Calculated properties

We ran r2SCAN meta-GGA on Ba₄CuN₃ (space group P1̄) and found that its volume of the unit cell is 869.1 Å³ and its number of formula units Z is 4.

We ran r²SCAN+U on CrWO4 (space group I41md) and found that its unit cell volume is 256.6 Å³ and its number of formula units Z is 4.

We ran DFT (PBE) on Au (space group Fm-3m) and found that its volume of the unit cell (4 atoms) is 71.42 Å³.

We ran DFT (PBE) on Cu2InGaO4 (space group P2/m) and found that its unit cell volume is 103.4 Å³ and its number of formula units Z is 1.